DFT results

Within OFR2, Zn$_{4}$MgS$_{4}$Te (P1) (remark: doubtful: it includes the strain energy of another functional's geometry) is found to have a ΔH$_{f}$ of -0.90 eV atom⁻¹.

the Pt-Au-Zn compound Pt$_{5}$AuZn$_{4}$ (P4/mmm) was studied in r2SCAN, where its ΔH$_{f}$ equals -0.50 eV atom⁻¹.

Within r2SCAN, the Sc-Rh-Sn compound ScRh$_{2}$Sn (I4/mmm) is found to have a ΔH$_{f}$ of -0.94 eV atom⁻¹.

the titanium iron silicide TiFeSi$_{2}$ (Immm) was studied in r2SCAN, where its ΔH$_{f}$ equals -0.57 eV atom⁻¹.

Within rVV10, Sr$_{2}$Si$_{5}$N$_{8}$ (Pmn2$_{1}$) is found to have a ΔH$_{f}$ of -1.23 eV atom⁻¹.

Within r2SCAN, LiAg$_{2}$SbTe$_{4}$ (I$\bar{4}$2m) is found to have a ΔH$_{f}$ of -0.25 eV atom⁻¹.

rock-salt LaP (Fm$\bar{3}$m) was studied in PBEsol, where its ΔH$_{f}$ equals -1.56 eV atom⁻¹. As measured, it has a formation enthalpy of -72.2 kcal/mol (NaCl type).

Within PBEsol, the strontium lead telluride Sr$_{5}$PbTe$_{6}$ (P$\bar{3}$1m) is found to have a ΔH$_{f}$ of -1.44 eV atom⁻¹.

Within PET-MAD-S 1.6 (machine-learned potential), the Sc-Pd-Cu-Au compound Sc$_{2}$Pd$_{2}$CuAu (Amm2) is found to have a ΔH$_{f}$ of -0.73 eV atom⁻¹.

Be12SiB6 (P1) was studied in r2SCAN, where its ΔH$_{f}$ equals -0.04 eV atom⁻¹.

the lanthanum palladium platinum silicide LaPd$_{2}$PtSi (I4mm) was studied in r2SCAN, where its ΔH$_{f}$ equals -1.02 eV atom⁻¹.

the Sc-Al compound Sc$_{2}$Al$_{3}$ (P4/m) was studied in PBEsol, where its ΔH$_{f}$ equals -0.44 eV atom⁻¹.

Ba2PBr (R-3m) was studied in r2SCAN, where its ΔH$_{f}$ equals -1.90 eV atom⁻¹.

ZnMn$_{3}$N antiperovskite was studied in r2SCAN, where its ΔH$_{f}$ equals -0.38 eV atom⁻¹.

HgS (Pa-3) was studied in HSEsol, where its ΔH$_{f}$ equals -0.18 eV atom⁻¹. When HgS (phase not stated) is measured, the formation enthalpy is -13.9 kcal/mol (298 K).

the Ca-Zn-Ga compound CaZnGa$_{3}$ (I$\bar{4}$m2) was studied in PBEsol, where its ΔH$_{f}$ equals -0.40 eV atom⁻¹.